{"formula": "Ti2HfBa3O9", "sg": "P4mm", "xc": "GGA-PBE", "cell volume V (15 atoms) [Å³]": 206.0}
{"formula": "WTaCa2O6", "sg": "R3", "xc": "r2SCAN+U", "cell volume V (hexagonal axes) [Å³]": 374.4, "number of atoms in the cell": 30}
{"formula": "AgCuPtF6", "sg": "P42nm", "xc": "r2SCAN+U", "cell volume V [Å³]": 253.8, "number of formula units Z": 2}
{"formula": "corundum-type lutetium(III) sulfide", "xc": "r2SCAN meta-GGA", "cell volume V (hexagonal axes, 30 atoms) [Å³]": 710.7, "volume per atom [Å³]": 23.69}
{"formula": "CoNiGeSi", "sg": "Pm", "xc": "GGA-PBEsol", "cell volume V [Å³]": 98.04, "number of atoms in the cell": 8, "volume per atom [Å³]": 12.26}
{"formula": "PdFeLa2O6", "sg": "R-3", "xc": "PET-OMat-S (machine-learned potential)", "remark": "not the ground state", "cell volume V (hexagonal axes) [Å³]": 381.4, "number of atoms in the cell": 30}
{"formula": "Hf4ZrTiN4", "sg": "P2/m", "xc": "vdW-DF2", "cell volume V [Å³]": 143.9, "number of formula units Z": 1, "volume per atom [Å³]": 14.39}
{"formula": "Pt2VPdGe2Si2", "sg": "Pm", "xc": "GGA-PBEsol", "cell volume V (8 atoms) [Å³]": 120.9}
{"formula": "Mg7Sn2Te3", "sg": "R3m", "xc": "r2SCAN meta-GGA", "cell volume V (hexagonal axes) [Å³]": 1088, "number of formula units Z": 3}
{"formula": "CrMo2S2Se4", "sg": "P3m1", "xc": "r2SCAN+rVV10", "remark": "not the ground state; doubtful", "cell volume V [Å³]": 177.5, "number of atoms in the cell": 9, "volume per atom [Å³]": 19.72}
{"formula": "Ni2MnTe3", "sg": "P63/mmc", "xc": "r2SCAN+rVV10", "cell volume V [Å³]": 243.0, "number of formula units Z": 2}
{"formula": "Al10CoW", "sg": "R-3", "xc": "GGA-PBE", "cell volume V (hexagonal axes, 36 atoms) [Å³]": 543.9}
{"formula": "In3Rh4Sc", "sg": "R-3m", "xc": "vdW-DF-cx", "cell volume V (hexagonal axes, 24 atoms) [Å³]": 395.7}
{"formula": "AgTi4SiN2", "sg": "P-6m2", "xc": "HSE06 hybrid DFT", "cell volume V (8 atoms) [Å³]": 102.1, "volume per atom [Å³]": 12.76}
{"formula": "NbLaCa2O6", "sg": "C2/m", "xc": "MACE-MPA-0 (machine-learned potential)", "cell volume V (Z = 2) [Å³]": 294.0}
{"formula": "ordered Ge0.75Si0.25", "sg": "P3m1", "xc": "GFN1-xTB (tight binding)", "cell volume V [Å³]": 94.91, "number of atoms in the cell": 4}
{"formula": "ScLa4", "sg": "I4/m", "xc": "optPBE-vdW", "cell volume V [Å³]": 342.4, "number of formula units Z": 2}
{"formula": "PbLa3W6O24", "sg": "P1", "xc": "HSE06 hybrid DFT", "cell volume V (68 atoms) [Å³]": 1028}
{"formula": "PtS2", "sg": "P-3m1", "xc": "MACE-MPA-0+D3(BJ) (machine-learned potential)", "remark": "doubtful: it relaxed to a cell whose proportions differ from the given one's by over 8%", "cell volume V [Å³]": 54.80, "number of atoms in the cell": 3}
{"formula": "AgMg2BaSi", "sg": "I4mm", "xc": "r2SCAN+SOC", "cell volume V [Å³]": 252.1, "number of formula units Z": 2}
{"formula": "PtZr4Si4", "sg": "Amm2", "xc": "r2SCAN meta-GGA", "cell volume V (36 atoms) [Å³]": 621.0}
{"formula": "La5AuGa2", "sg": "I4/mcm", "xc": "r2SCAN meta-GGA", "cell volume V [Å³]": 956.5, "number of atoms in the cell": 32}
{"formula": "carbon dioxide phase III", "xc": "HSE06+D3", "cell volume V (12 atoms) [Å³]": 182.1}
{"formula": "KCuTe", "sg": "Cmcm", "xc": "AM05", "cell volume V (12 atoms) [Å³]": 506.4}
{"formula": "CdCaLi4Si2", "sg": "R-3m", "xc": "SevenNet-0 (machine-learned potential)", "cell volume V (hexagonal axes) [Å³]": 403.6, "number of atoms in the cell": 24}
{"formula": "Ag2BaSiSe4", "sg": "I-42m", "xc": "mBEEF", "cell volume V [Å³]": 431.5, "number of formula units Z": 2}
{"formula": "AlPd2Ge", "sg": "P2_1/c", "xc": "HSE06 hybrid DFT", "cell volume V (Z = 4) [Å³]": 249.6}
{"formula": "zinc cyanamide", "sg": "I-42d", "xc": "HSE06 hybrid DFT", "cell volume V [Å³]": 429.9, "number of formula units Z": 8}
{"formula": "MoTiSnS5Se", "sg": "Cm", "xc": "r2SCAN+rVV10", "cell volume V [Å³]": 371.8, "number of atoms in the cell": 18}
{"formula": "tin(IV) nitride", "sg": "R-3m", "xc": "LAK", "cell volume V (hexagonal axes, Z = 3) [Å³]": 283.6}
{"formula": "Al2PAs", "sg": "R3m", "xc": "PBE+D3(BJ)", "cell volume V (hexagonal axes) [Å³]": 258.3, "number of formula units Z": 3}
{"formula": "AlW5N6", "sg": "P3m1", "xc": "rMS-RPBEl", "cell volume V (12 atoms) [Å³]": 138.9}